First-principles data

| Formula | Space group | System | Method | Result |
|---|---|---|---|---|
| LaPdF7 | P2_1/c, #14 | - | r2SCAN meta-GGA | elastic constant (C46) -17.8 GPa |
| Ca3AlAsO3 | P6_3/mmc, #194 | - | DFT (PBEsol) | hole mass (harmonic mean over directions) 0.489 m_e |
| Sr3Al3Ge2SbO14 | P321, #150 | V_Al, optimal growth conditions for forming the defect | r²SCAN with HSE06 band edges | formation energy with Fermi level at valence band top (charge -3) 13.40 eV |
| MgZn2CdS3Se | Cm, #8 | - | DFT (PBEsol) | volume 22 Å³/atom |
| CaBi2O6 | P42/mnm | at 600 K | r2SCAN meta-GGA | frequency below which heat is carried (50%) 55 cm-1; frequency below which heat is carried (90%) 164 cm-1 |
| In3Te3Se | R-3m, #166 | randomly substituted solid solution | r²SCAN+rVV10 | mixing energy 9.2 meV/atom; interaction parameter 0.086 eV per shared site; density 6.45 g/cm³; volume above Vegard's law 0.7 % |
| NiPtS2 (112) | I4_122, #98 | NM calculation | r2SCAN meta-GGA | surface energy 0.8 J/m2 |
| Ca3PuTe4 | P4/mmm | - | r²SCAN+rVV10 | formation energy -1.8 eV/atom |